* CuF3 [P6322], at 600 K: r²SCAN median phonon MFP for thermal transport 16 nm, thermal-conductivity-weighted median phonon group velocity 3.0 km s⁻¹, median relaxation time of heat-carrying phonons 4.9 ps
* Mg6HfS8 [#225], at T = 600 K: r²SCAN median phonon MFP for thermal transport 4.9 nm, thermal-conductivity-weighted median phonon group velocity 2.7 km s⁻¹, median relaxation time of heat-carrying phonons 2.6 ps
* BaCaMgSbAs [#36], at T = 600 K: r2SCAN+rVV10 median phonon MFP for thermal transport 14 nm, thermal-conductivity-weighted median phonon group velocity 2.1 km s⁻¹, median relaxation time of heat-carrying phonons 6.0 ps
* Ni5O6 [#12], at T = 300 K: r2SCAN+U median phonon MFP for thermal transport 49 nm, thermal-conductivity-weighted median phonon group velocity 3.6 km s⁻¹, median relaxation time of heat-carrying phonons 12 ps
* stannite Cu2ZnSiTe4 [#121], at T = 300 K: r2SCAN+rVV10 median phonon MFP for thermal transport 150 nm, thermal-conductivity-weighted median phonon group velocity 2.1 km s⁻¹, median relaxation time of heat-carrying phonons 74 ps
* half-Heusler ScAuSn [#216], at T = 300 K: r²SCAN median phonon MFP for thermal transport 120 nm, thermal-conductivity-weighted median phonon group velocity 2.1 km s⁻¹, median relaxation time of heat-carrying phonons 50 ps
* SrGeS2 [#6], at T = 300 K: r²SCAN median phonon MFP for thermal transport 16 nm, thermal-conductivity-weighted median phonon group velocity 2.5 km s⁻¹, median relaxation time of heat-carrying phonons 5.8 ps
* BaMnP2O7 [#14], at T = 600 K: r2SCAN+U median phonon MFP for thermal transport 7.5 nm, thermal-conductivity-weighted median phonon group velocity 2.5 km s⁻¹, median relaxation time of heat-carrying phonons 2.9 ps